Calculated properties

With r²SCAN, we obtain for CoAlGe (space group P4/nmm) an elastic modulus c11 of 232 GPa, an elastic modulus c12 of 54.3 GPa, an elastic modulus c13 of 82.1 GPa, an elastic modulus c33 of 318 GPa, an elastic modulus c44 of 72.1 GPa and an elastic modulus c66 of 73.9 GPa.
With r²SCAN, we obtain for the ruthenium phosphide Ru3P2 (space group P-3m1) an elastic modulus c11 of 384 GPa, an elastic modulus c12 of 221 GPa, an elastic modulus c13 of 164 GPa, an elastic modulus c33 of 302 GPa, an elastic modulus c44 of 149 GPa and an elastic modulus c14 of -53.2 GPa.
With r²SCAN, we obtain for the calcium chromium nitride Ca4CrN4 (space group P-1) an elastic modulus c11 of 174 GPa, an elastic modulus c12 of 68.8 GPa, an elastic modulus c13 of 59.5 GPa, an elastic modulus c22 of 180 GPa, an elastic modulus c23 of 71.5 GPa and an elastic modulus c33 of 139 GPa.
With r²SCAN, we obtain for beta-NbPd3 (space group Pmmn) an elastic modulus c11 of 359 GPa, an elastic modulus c12 of 137 GPa, an elastic modulus c13 of 155 GPa, an elastic modulus c22 of 363 GPa, an elastic modulus c23 of 148 GPa and an elastic modulus c33 of 343 GPa.